First-principles data

Compound	Symmetry	System	Theory	Result
sodium cerium oxide (Na8CeO6)	R-3, #148	-	r²SCAN with spin–orbit coupling	VB spin splitting 0.00 meV; VB spin-splitting coefficient α 0.00 eV Å; magnitude of the conduction-band spin splitting 0.00 meV; CB spin-splitting coefficient α 0.00 eV Å
Mo0.238Pt0.762S2	P-3m1, #164	chemically disordered alloy	r²SCAN+rVV10	ΔEf -0.5 eV atom⁻¹